Formula	Symmetry	Method	Remark	Result
MgGa2Te4	I-42m	r2SCAN+rVV10	-	cell volume V 443.1 Å³; number of atoms in the cell 14; volume per atom 31.65 Å³
La3YSb2Se2	Pm	GGA-PBEsol	-	cell volume V (Z = 1) 234.0 Å³; volume per atom 29.25 Å³
Sr3Ga2As4	C2/c	r2SCAN meta-GGA	-	cell volume V 976.1 Å³; number of formula units Z 4
Ag2Au	C2/c	EAM (force field)	-	cell volume V (12 atoms) 201.4 Å³
Sr2NiZn6Ga	R-3m	r2SCAN meta-GGA	-	cell volume V (hexagonal axes) 604.8 Å³; number of formula units Z 3
cubic perovskite SrWO3	-	r2SCAN meta-GGA	-	cell volume V (Z = 1) 63.00 Å³
CoPtNi2Si4	Pm	PET-OMat-S (machine-learned potential)	-	cell volume V 102.8 Å³; number of atoms in the cell 8
Li2ZnGe	F-43m	GGA-PBE	-	cell volume V 235.7 Å³; number of formula units Z 4
Ni8In2Sb	C2/m	SevenNet-0 (machine-learned potential)	-	cell volume V 299.9 Å³; number of atoms in the cell 22; volume per atom 13.63 Å³
Ni2Ir	P-6m2	r2SCAN meta-GGA	doubtful	cell volume V (6 atoms) 73.19 Å³
ZrTiGe2	P2/m	optB86b-vdW	-	cell volume V 70.65 Å³; number of formula units Z 1
Y2Au	Pnma	GGA-PBEsol	-	cell volume V (12 atoms) 305.2 Å³
Ca5Zn3	I4/mcm	r2SCAN meta-GGA	-	cell volume V 940.2 Å³; number of atoms in the cell 32
Nb2W2CN	P4mm	PET-OMat-S (machine-learned potential)	-	cell volume V (Z = 1) 78.08 Å³
Ni2InGa	Pmm2	r2SCAN meta-GGA	-	cell volume V 186.6 Å³; number of atoms in the cell 12; volume per atom 15.55 Å³
TlScW2O8	P2/c	r2SCAN meta-GGA	-	cell volume V 327.1 Å³; number of atoms in the cell 24; volume per atom 13.63 Å³
Tl3SbO3	P213	r2SCAN+rVV10	-	cell volume V 620.8 Å³; number of formula units Z 4; volume per atom 22.17 Å³
In3GaNSb3	Amm2	r2SCAN meta-GGA	-	cell volume V 446.9 Å³; number of formula units Z 2
HfPbGeSiO8	P2	MACE-MPA-0 (machine-learned potential)	-	cell volume V 130.9 Å³; number of formula units Z 1
Al2S2Se	C2/m	r2SCAN+D3(BJ)	-	cell volume V (Z = 4) 421.5 Å³; volume per atom 21.07 Å³
CdGaSbS	Pca21	r2SCAN+rVV10	-	cell volume V 424.8 Å³; number of atoms in the cell 16
Hf2VC3	P-3m1	GGA-PBEsol	-	cell volume V (Z = 1) 66.65 Å³
Hf3Al2	P42/mnm	r2SCAN meta-GGA	-	cell volume V (Z = 4) 391.6 Å³
AuZn	I41/amd	r2SCAN meta-GGA	-	cell volume V (8 atoms) 125.2 Å³
Sc4SnC2Se	P-6m2	r2SCAN meta-GGA	-	cell volume V (8 atoms) 139.1 Å³
Ba2AlTaO6	Fm-3m	r2SCAN meta-GGA	-	cell volume V (40 atoms) 507.2 Å³
TaNbMo2As4	Pm	PET-OMat-S (machine-learned potential)	-	cell volume V 138.5 Å³; number of formula units Z 1
Nb3ZnIn2	P4/mmm	GGA-PBEsol	-	cell volume V (Z = 1) 106.5 Å³
BeZn3Te4	P-43m	BLYP+D3(BJ)-ATM	-	cell volume V 211.5 Å³; number of formula units Z 1
RbAuUTe3	Cmcm	r2SCAN+rVV10	-	cell volume V 800.2 Å³; number of atoms in the cell 24
TiNbC2	I41/amd	r2SCAN meta-GGA	-	cell volume V 171.5 Å³; number of formula units Z 4
Na2LiGaI4	I4/mmm	PET-OMat-S (machine-learned potential)	-	cell volume V 540.0 Å³; number of formula units Z 2; volume per atom 33.75 Å³